DFT results

cubic double perovskite Sr2AlTaO6 | AM05 | unit cell volume (40 atoms) 473.1 Å³ | volume per atom 11.83 Å³
BaSr2Sn3O6 [C2] | r2SCAN meta-GGA | unit cell volume (24 atoms) 424.8 Å³
LaFI2 [P6_3/mmc] | HSE06+D3 | unit cell volume 255.4 Å³ | number of formula units Z 2
Tl3MoNF5 [P1] | r2SCANh | unit cell volume (Z = 1) 190.2 Å³ | volume per atom 19.02 Å³
Ca2RhSnGe [C2/m] | r2SCAN meta-GGA | unit cell volume (Z = 4) 470.0 Å³ | volume per atom 23.50 Å³
Ca5Mg [P-6m2] | r2SCAN+SOC | unit cell volume (6 atoms) 240.4 Å³
CuI2Cl [P2_1/m] | r2SCAN meta-GGA | unit cell volume 245.3 Å³ | number of formula units Z 2
δ-Al3Ni2 [P-3m1] | HSE06 hybrid DFT | unit cell volume (Z = 1) 67.54 Å³